Simulation summary

Within r²SCAN+rVV10, HgCdAsI (Pmma) is found to have a unit cell volume of 527.5 Å³, a number of formula units Z of 4 and a volume per atom of 32.97 Å³.

AgGaP2S6 (C2) was studied in DFT-LDA, where its unit cell volume equals 386.8 Å³ and its number of atoms in the cell equals 20.

Within r²SCAN+rVV10, Rb2OSeCl4 (Cmcm) is found to have a conventional cell volume of 891.5 Å³ and a number of atoms in the cell of 32.

CdZn2Te3 (Imm2) was studied in r²SCAN, where its unit cell volume (Z = 2) equals 367.6 Å³ and its volume per atom equals 30.63 Å³.

CaMg5As4 (P-3m1) was studied in DFT-LDA, where its volume of the conventional unit cell equals 212.1 Å³ and its number of formula units Z equals 1.

Ba2Mg4InGe3 (P-4m2) was studied in r²SCAN, where its volume of the conventional unit cell (Z = 1) equals 257.4 Å³.

Na2SnS3 (C2/m) was studied in GGA-PBE, where its cell volume (Z = 4) equals 526.6 Å³ and its volume per atom equals 21.94 Å³.

Ti3Sn (Pm-3m) was studied in HSE, where its unit cell volume equals 71.26 Å³ and its number of formula units Z equals 1.

MgSnN2 (R3m) was studied in PBE+D3(BJ), where its volume of the unit cell (hexagonal axes, 12 atoms) equals 173.8 Å³.

Within r²SCAN, HfZrAlN3 (I4mm) is found to have a volume of the conventional unit cell (Z = 2) of 130.6 Å³.

In2Ga3SbAs4 (R3m) was studied in SG4, where its unit cell volume (hexagonal axes) equals 778.4 Å³ and its number of formula units Z equals 3.

Within GGA-PBE, NaLiBa2Sb2 (Pmmn) is found to have a unit cell volume of 406.9 Å³ and a number of formula units Z of 2.